Computed values

DFT-PBE gives Pb3Sc5 (space group P63/mcm) a net magnetisation per formula unit of 0.00 μB.

r2SCAN+rVV10 gives SnCs2As2O6 (space group P-3m1) a net moment per formula unit of 0.00 μB.

DFT-r2SCAN predicts that Zn9Pt2Y (space group I41/amd) has a total spin moment of 0.00 μB per formula unit.

DFT-r2SCAN gives Ba2LaTi3H3O6 (space group P4/mmm) a net moment per formula unit of 0.00 μB.

DFT-r2SCAN predicts that barium monoxide (space group P4/nmm) has a total spin moment of 0.00 μB per formula unit.

DFT (LDA) gives Ir7Ni (space group Fm-3m) a total spin moment per formula unit of 1.52 μB.

r2SCAN+rVV10 predicts that Cr2ZnF12 (space group P-1) (remark: the magnetic order is undecided) has a magnetic moment of 2.00 μB/formula unit.

DFT-r2SCAN gives Co2SrAs2 (space group I4/mmm) a total moment μ_tot of 0.00 μB per formula unit.

DFT-r2SCAN predicts that MoTa2Ti (space group Immm) has a magnetic moment per formula unit of 0.00 μB.

DFT-r2SCAN predicts that CoLiKO2 (space group P21/c) has a net magnetisation per formula unit of 0.00 μB.

DFT-PBE gives NbNa3Se4 (space group Cmc21) a total magnetic moment of 0.00 μB per formula unit.

DFT-r2SCAN gives AuVHf2 (space group P4/nmm) a magnetic moment per formula unit of 0.00 μB.

GAM predicts that GaNiCo2 (space group P4/mmm) (remark: other calculations of this phase find no net moment) has a magnetic moment of 3.36 μB per formula unit.

HISS gives Pt5Fe4 (space group I4/mmm) (remark: doubtful: the cells may be in different spin or electronic states, so their differences needn't come from the stated change) a net moment of 16.08 μB/formula unit.

DFT-r2SCAN predicts that chalcopyrite AlGaP2 has a net magnetisation per formula unit of 0.00 μB.

DFT-r2SCAN predicts that Eu2AgGa7 (space group P-4m2) (remark: the magnetic order is undecided) has a magnetic moment of 0.00 μB/formula unit.

r2SCAN+rVV10 predicts that AgMg2AlS4 (space group Pmn21) has a magnetic moment of 0.00 μB per formula unit.

DFT-r2SCAN gives AlHgSc (space group P63/mmc) (remark: the magnetic order is undecided) a net moment of 0.00 μB/formula unit.

r2SCAN+rVV10 predicts that HgAg2F6 (space group P-1) has a magnetic moment per formula unit of 0.00 μB.

DFT-r2SCAN gives FeMnCaGe2 (space group I-4m2) (remark: other calculations of this phase find no net moment) a magnetic moment of 4.07 μB per formula unit.

r2SCAN+rVV10 gives PdRuTe4 (space group P21/c) a magnetic moment of 0.00 μB/formula unit.

r2SCAN+rVV10 gives CaSrI4 (space group P2/c) a total spin moment of 0.00 μB/formula unit.

DFT-r2SCAN predicts that FeMnSb (space group F-43m) has a magnetic moment per formula unit of 2.00 μB.

DFT-r2SCAN gives Co5Ni2Pt5 (space group P-1) a total spin moment per formula unit of 14.01 μB.